compound & functional & remark & result \\
\hline
Mo₂B(101)/PbSe(110) interface & r²SCAN+rVV10 & this method failed a lab check: work of separation & work of separation 2.12 J/m² \\
MoB(001)/SrS(100) interface & r²SCAN+rVV10 & this method failed a lab check: work of separation & work of separation 1.15 J/m² \\
perovskite CaSnO₃(100)/SrNb₂O₆(010) interface & r²SCAN+rVV10 & - & work of separation 2.16 J/m²; shortest interfacial contact distance 1.90 angstrom; interface dipole 0.706 eV \\
trigonal La₂O₃(0001)/CsPbF₃(100) interface & r²SCAN+rVV10 & - & work of separation 0.620 J/m²; shortest interfacial contact distance 2.22 angstrom; interface dipole 0.238 eV \\
Pb(111) on Ta-ended Ta2AlC(0001) (211 MAX structure) & r²SCAN+rVV10 & - & work of separation 2.69 J/m²; effective work of adhesion min(W_sep, 2γ_metal) 0.93 J/m²; contact angle θ 0 deg; metal–substrate distance 2.52 angstrom \\
Pd₂Si(112̄1)/Sr₃V₂O₈(0001) interface & r²SCAN+rVV10 & this method failed a lab check: work of separation & work of separation 0.96 J/m² \\
TaN-terminated ε-TaN-structured TaN(0001)–Ag(111) interface & r²SCAN+rVV10 & - & work of separation 1.51 J/m²; effective work of adhesion min(W_sep, 2γ_metal) 1.51 J/m²; contact angle θ 77.3 deg; metal–substrate distance 2.38 angstrom \\
HoS(100)/Ga₂AsP(001) [zincblende (100)] interface & r²SCAN+rVV10 & this method failed a lab check: work of separation & work of separation 1.38 J/m² \\
MgAg(110)/MgBr₂(0001) interface & r²SCAN+rVV10 & this method failed a lab check: work of separation & work of separation 0.205 J/m² \\
P63/mmc MoSe2(0001) on P-4m2 InGaP2(112) [zincblende (110)] & r²SCAN+rVV10 & - & work of separation 0.27 J/m²; shortest interfacial contact distance 3.40 angstrom; interface dipole -0.07 eV \\
SrO₂(001)/TiPtGe(110) interface & r²SCAN+rVV10 & - & work of separation 4.22 J/m²; shortest interfacial contact distance 1.73 angstrom; interface dipole -1.54 eV \\
InGaN₂(100) [wurtzite (11-20)]/tetragonal BaTiO₃(100) interface & r²SCAN+rVV10 & - & work of separation 2.70 J/m²; shortest interfacial contact distance 1.99 angstrom; interface dipole -0.67 eV \\
Mo₃Ga(100)/Zr₃GeO₈(001) interface & r²SCAN+rVV10 & this method failed a lab check: work of separation & work of separation 1.95 J/m² \\
NiTe₂(0001)/rhombohedral InSe(0001) interface & r²SCAN+rVV10 & this method failed a lab check: work of separation & work of separation 0.324 J/m² \\
F-43m AlAs(110) on Pm-3m BaSnO3(110), fit 4 & r²SCAN+rVV10 & - & work of separation 1.96 J/m²; shortest interfacial contact distance 1.74 angstrom; interface dipole 0.572 eV \\
Cmcm SrSn(001) on F-43m CuCl(110) & r²SCAN+rVV10 & this method failed a lab check: work of separation & work of separation 1.37 J/m² \\
monoclinic HfO₂(111̄)/BiO₂(111̄) interface & r²SCAN+rVV10 & - & work of separation 0.986 J/m²; shortest interfacial contact distance 2.09 angstrom; interface dipole 0.703 eV \\
Fm-3m HfN(100) on P-3m1 HfSe2(0001) & r²SCAN+rVV10 & this method failed a lab check: work of separation & work of separation 1.53 J/m² \\
Fm-3m SrTe(100) on P21/c TaON(100) & r²SCAN+rVV10 & - & work of separation 0.551 J/m²; shortest interfacial contact distance 2.46 angstrom; interface dipole -0.829 eV \\
TiSe₂(0001)/Ag₃Sn(100) interface & r²SCAN+rVV10 & - & work of separation 0.714 J/m²; shortest interfacial contact distance 2.81 angstrom; Φ(TiSe₂) − Φ(Ag₃Sn) 0.894 eV \\
I4/mmm OsAl2(001) on F-43m ZnSe(110) & r²SCAN+rVV10 & - & work of separation 1.14 J/m²; shortest interfacial contact distance 2.44 angstrom; interface dipole -1.42 eV \\
Cs₂HgO₂(001)/SnF₄(001) interface & r²SCAN+rVV10 & - & work of separation 0.38 J/m²; shortest interfacial contact distance 2.90 angstrom; interface dipole -3.93 eV \\
GaSe(0001) [P6₃/mmc]/Na₂O(111) interface & r²SCAN+rVV10 & - & work of separation 0.29 J/m²; shortest interfacial contact distance 3.34 angstrom; interface dipole 0.94 eV \\
Cmcm YSi(001) on Pmc21 AlGaN2(010) [wurtzite (10-10)] & r²SCAN+rVV10 & this method failed a lab check: work of separation & work of separation 2.48 J/m² \\